First-principles data

Task: estimate the r²SCAN+rVV10 result for orthorhombic AcBr₂Cl (Cmcm, orthorhombic).
Answer: net magnetic moment 0.00 μB/formula unit

Q: What does PBE0 give for cubic Rb₂BeSiO₄ (F-43m, cubic)?
A: The net magnetic moment is 0.00 μB/formula unit.

Task: estimate the r²SCAN+U result for monoclinic Ba₂YCoO₅ (P2₁, monoclinic).
Answer: net magnetic moment 0.00 μB/formula unit

Task: estimate the r2SCAN result for monoclinic Zr₂Nb₃AlGeSi₂ (P2₁, monoclinic).
Answer: net magnetic moment 0.00 μB/formula unit

Task: estimate the PBE+U result for tetragonal Li₆MnO₅ (I4mm, tetragonal) (remark: another spin order may be lower).
Answer: net magnetic moment 3.0 μB/formula unit

Task: estimate the vdW-DF-C09 result for MnTe (P63/mmc) (remark: not the ground state).
Answer: net magnetic moment 3.92 μB/formula unit

Task: estimate the r2SCAN result for rhombohedral LuZn₃GaO₆ (R3m, rhombohedral).
Answer: net magnetic moment 0.00 μB/formula unit

Q: What does PBEsol give for monoclinic V₃NiCo₄Si₄ (Pm, monoclinic) (remark: another spin order may be lower)?
A: The net magnetic moment is 1.34 μB/formula unit.

Q: What does PBEsol give for triclinic copper(II) hexafluorosilicate (P-1, triclinic)?
A: The net magnetic moment is 1.00 μB/formula unit.

Task: estimate the r²SCAN+rVV10 result for monoclinic titanium pyrophosphate (Pc, monoclinic).
Answer: net magnetic moment 0.00 μB/formula unit

Q: What does HSEsol give for Co2PtNi2 (C2/m)?
A: The net magnetic moment is 6.04 μB/formula unit.

Q: What does r2SCAN give for CeWO4Cl (Pc)?
A: The net magnetic moment is 1.00 μB/formula unit.

Q: What does BEEF-vdW give for monoclinic Fe₄Pt₃Cu₂ (C2/m, monoclinic) (remark: another spin order may be lower)?
A: The net magnetic moment is 12.21 μB/formula unit.

Task: estimate the r2SCAN result for monoclinic scandium disilicate (P2₁/m, monoclinic).
Answer: net magnetic moment 0.00 μB/formula unit

Task: estimate the PBE result for tetragonal Mg₂BiVN₄ (I-4m2, tetragonal) (remark: another spin order may be lower).
Answer: net magnetic moment 1.1 μB/formula unit

Q: What does r2SCAN give for orthorhombic CrHfS₂ (Cmcm, orthorhombic)?
A: The net magnetic moment is 0.00 μB/formula unit.